First-principles data

HfZrGe (P4/nmm); r2SCAN meta-GGA; conventional cell volume 119.5 Å³; number of atoms in the cell 6; volume per atom 19.91 Å³
monoclinic NdBi11SbOSe7 (No. 8); r2SCAN meta-GGA; conventional cell volume 1319 Å³; number of atoms in the cell 42
trigonal GdLuO3 (No. 156); DFT (PBEsol); conventional cell volume 65.15 Å³; number of formula units Z 1; volume per atom 13.03 Å³
rock-salt SnS (Fm-3m); r²SCAN+rVV10; conventional cell volume 192.8 Å³; number of formula units Z 4; volume per atom 24.10 Å³
NaCl-type strontium oxide; r2SCAN meta-GGA; conventional cell volume 138.1 Å³; number of atoms in the cell 8
rhombohedral SnSi3 (No. 166); GFN1-xTB (tight binding); conventional cell volume (hexagonal axes, 24 atoms) 579.0 Å³
trigonal Hg6S3SeTe2 (No. 156); DFT-LDA; conventional cell volume 338.5 Å³; number of formula units Z 1
AgCu9 (P4/mmm); DFT (PBEsol); conventional cell volume (10 atoms) 118.9 Å³